crystal & space group & theory & result \\
\hline
Mn4Fe3Ga2 & P-1 & DFT-r2SCAN & elastic constant (C45) -5.5 GPa; elastic constant (C46) 18.9 GPa; elastic constant (C56) 28.4 GPa \\
Cd4TeSeS2 & I-42m & r²SCAN+rVV10 & elastic constant (C11) 66.4 GPa; elastic constant (C12) 49.4 GPa; elastic constant (C13) 49.1 GPa; elastic constant (C33) 64.3 GPa; elastic constant (C44) 20.8 GPa; elastic constant (C66) 22.7 GPa \\
Ba3Cu2Al9 & Immm & DFT-r2SCAN & elastic constant (C11) 122 GPa; elastic constant (C12) 34.0 GPa; elastic constant (C13) 26.8 GPa; elastic constant (C22) 72.2 GPa; elastic constant (C23) 16.8 GPa; elastic constant (C33) 109 GPa \\
CrHPO3·2H2O & P2_12_12_1 & r²SCAN+U & elastic constant (C11) 66.3 GPa; elastic constant (C12) 46.3 GPa; elastic constant (C13) 40.8 GPa; elastic constant (C22) 78.4 GPa; elastic constant (C23) 35.3 GPa; elastic constant (C33) 53.2 GPa \\
VNiP2 & Pnma & DFT-r2SCAN & elastic constant (C11) 307 GPa; elastic constant (C12) 115 GPa; elastic constant (C13) 106 GPa; elastic constant (C22) 371 GPa; elastic constant (C23) 128 GPa; elastic constant (C33) 300 GPa \\
Mn2Si & I4/mmm & DFT-r2SCAN & elastic constant (C11) 328 GPa; elastic constant (C12) 31.7 GPa; elastic constant (C13) 50.3 GPa; elastic constant (C33) 181 GPa; elastic constant (C44) 119 GPa; elastic constant (C66) 35.7 GPa \\
MnCuAs & Pnma & DFT-r2SCAN & elastic constant (C11) 143 GPa; elastic constant (C12) 50.1 GPa; elastic constant (C13) 69.9 GPa; elastic constant (C22) 157 GPa; elastic constant (C23) 71.1 GPa; elastic constant (C33) 174 GPa \\
Sc8Se3S4 & C2/m & DFT-r2SCAN & elastic constant (C11) 200 GPa; elastic constant (C12) 33.8 GPa; elastic constant (C13) 31.8 GPa; elastic constant (C22) 193 GPa; elastic constant (C23) 33.1 GPa; elastic constant (C33) 198 GPa \\
Ag2MnInSe4 & I-4 & r²SCAN+rVV10 & elastic constant (C11) 62.4 GPa; elastic constant (C12) 54.7 GPa; elastic constant (C13) 51.6 GPa; elastic constant (C33) 57.8 GPa; elastic constant (C44) 11.0 GPa; elastic constant (C66) 15.5 GPa \\
RhHf3S6 & R-3 & DFT-r2SCAN & elastic constant (C11) 150 GPa; elastic constant (C12) 35.3 GPa; elastic constant (C13) 38.7 GPa; elastic constant (C33) 116 GPa; elastic constant (C44) 38.3 GPa; elastic constant (C14) -0.4 GPa \\
Sn4Se3S2 & C2/m & r²SCAN+rVV10 & elastic constant (C44) 16.6 GPa; elastic constant (C55) 13.8 GPa; elastic constant (C66) 28.6 GPa; elastic constant (C15) -1.2 GPa; elastic constant (C25) -2.2 GPa; elastic constant (C35) 18.9 GPa \\
HgSn3SbP & P2_1/m & r²SCAN+rVV10 & elastic constant (C11) 58.3 GPa; elastic constant (C12) 24.5 GPa; elastic constant (C13) 29.4 GPa; elastic constant (C22) 69.6 GPa; elastic constant (C23) 19.9 GPa; elastic constant (C33) 64.8 GPa \\
HfTaFe2 & P4/mmm & DFT-r2SCAN & elastic constant (C11) 334 GPa; elastic constant (C12) 108 GPa; elastic constant (C13) 118 GPa; elastic constant (C33) 306 GPa; elastic constant (C44) 61.6 GPa; elastic constant (C66) 65.4 GPa \\
MgPt2Si & Cmcm & DFT-r2SCAN & elastic constant (C11) 162 GPa; elastic constant (C12) 130 GPa; elastic constant (C13) 129 GPa; elastic constant (C22) 232 GPa; elastic constant (C23) 106 GPa; elastic constant (C33) 352 GPa \\
LaCoAl & C2/m & DFT-r2SCAN & elastic constant (C11) 103 GPa; elastic constant (C12) 45.7 GPa; elastic constant (C13) 38.9 GPa; elastic constant (C22) 139 GPa; elastic constant (C23) 34.4 GPa; elastic constant (C33) 100 GPa \\
SrMg3 & R-3m & DFT-r2SCAN & elastic constant (C11) 52.0 GPa; elastic constant (C12) 19.2 GPa; elastic constant (C13) 15.2 GPa; elastic constant (C33) 59.6 GPa; elastic constant (C44) 18.9 GPa; elastic constant (C14) 2.3 GPa \\